Computed values

C10H6Ag2N10O6 in C2/c | r²SCAN+rVV10 | shear elastic modulus 7.7 GPa | elastic modulus 21.1 GPa | Poisson's ratio 0.37 | density 2.59 g/cc | bulk modulus (K) 25.7 GPa | universal elastic anisotropy (AU) 3.0
CaAlIrO6 in P-31c | DFT-r2SCAN | shear elastic modulus 51.8 GPa | elastic modulus 135 GPa | Poisson's ratio 0.30 | density 5.41 g/cc | bulk modulus (K) 106 GPa | universal elastic anisotropy (AU) 1.2
MgNiGa2 in Cmcm | DFT-r2SCAN | shear elastic modulus 44.2 GPa | elastic modulus 115 GPa | Poisson's ratio 0.30 | density 6.06 g/cc | bulk modulus (K) 94.8 GPa | universal elastic anisotropy (AU) 0.50
YNiSi in I4_1md | DFT-PBEsol | shear elastic modulus 52 GPa | elastic modulus 136 GPa
HfTi2Ni4As4 in Pm | DFT-r2SCAN | shear elastic modulus 74.6 GPa | elastic modulus 192 GPa | Poisson's ratio 0.29 | density 8.20 g/cc | bulk modulus (K) 150 GPa | universal elastic anisotropy (AU) 0.09
CuSc23Se24S24 in P1 | DFT-r2SCAN | shear elastic modulus 30 GPa
Y2Fe3Al in R-3m | DFT-r2SCAN | shear elastic modulus 55.8 GPa | elastic modulus 137 GPa
PdAg4Au in C2/m | DFT-r2SCAN | shear elastic modulus 34.8 GPa | elastic modulus 95.4 GPa | Poisson's ratio 0.37 | density 12.1 g/cc | bulk modulus (K) 123 GPa | universal elastic anisotropy (AU) 1.2
La6CoRh2Pd in R3 | DFT-r2SCAN | shear elastic modulus 13.2 GPa | elastic modulus 35.8 GPa | Poisson's ratio 0.36 | density 6.85 g/cc | bulk modulus (K) 41.9 GPa | universal elastic anisotropy (AU) 0.36
MnCoIrGe in F-43m | DFT-r2SCAN | shear elastic modulus 79.0 GPa | elastic modulus 211 GPa | Poisson's ratio 0.34 | density 12.1 g/cc | bulk modulus (K) 216 GPa | universal elastic anisotropy (AU) 0.98
Y4RhSe2S in P2/m | DFT-r2SCAN | shear elastic modulus 39.7 GPa | elastic modulus 101 GPa | Poisson's ratio 0.27 | density 5.72 g/cc | bulk modulus (K) 74.8 GPa | universal elastic anisotropy (AU) 0.48
tellurium dioxide in P-1 | r²SCAN+rVV10 | shear elastic modulus 18.4 GPa | elastic modulus 47.3 GPa | Poisson's ratio 0.29 | density 5.87 g/cc | bulk modulus (K) 33.5 GPa | universal elastic anisotropy (AU) 8.2; vs measured: TeO2 (P41212): Young's modulus 45 GPa, Poisson's ratio 0.33; TeO2 (paratellurite, P41212): shear modulus 20.4 GPa (298 K, isotropic average), density 5.9 g/cm³ (single crystal, 293 K), bulk modulus 44.4 GPa (powder, isothermal, diamond anvil cell XRD)
Hf3AuN in Cmcm | DFT-r2SCAN | shear elastic modulus 93.2 GPa | elastic modulus 239 GPa | Poisson's ratio 0.28 | density 14.7 g/cc | bulk modulus (K) 184 GPa | universal elastic anisotropy (AU) 0.06
Cu2MoO4 in P-1 | r²SCAN+U | shear elastic modulus 23 GPa | elastic modulus 60 GPa
La2RhPd3Ga4 in P-4m2 | DFT-r2SCAN | shear elastic modulus 25.2 GPa | elastic modulus 70.3 GPa | Poisson's ratio 0.40 | density 8.42 g/cc | bulk modulus (K) 112 GPa | universal elastic anisotropy (AU) 1.0
NiIr6Ga5 in Immm | DFT-r2SCAN | shear elastic modulus 90.6 GPa | elastic modulus 242 GPa | Poisson's ratio 0.34 | density 15.9 g/cc | bulk modulus (K) 250 GPa | universal elastic anisotropy (AU) 0.23